First-principles data

Compound  Symmetry  Functional  Remark  Result
La₄Ir₃Ge  Pmm2, No. 25  the bands' velocities (r2SCAN, with PBEsol's spin-orbit correction)  -  plasma energy in r2SCAN, with any correction for spin-orbit coupling 2.80 eV
Ni4In  I4/m  DFT-r2SCAN  -  field gradient Vzz (Ni) 0.68 ×10²¹ V/m²; field gradient's asymmetry (Ni) 0.60; quadrupole coupling size (Ni) 2.65 MHz; highest NQR line (Ni) 1.40 MHz; field gradient Vzz (In) 0.74 ×10²¹ V/m²; field gradient's asymmetry (In) 0.00
Co₃(BO₃)₂ kotoite  -  DFT-r2SCAN  the magnetic order is undecided  net magnetic moment 0.27 μB/atom
a-Si₀.₇₄B₀.₂₆O₀.₈₀₃N₀.₇₁₂  -  r2SCAN+rVV10  a learned potential made the glass  density 2.486 g/cm³; Young's modulus 131.509 GPa; mean coordination of the cations 3.720; mean bond length 1.632 Å; formation energy -1.887 eV/atom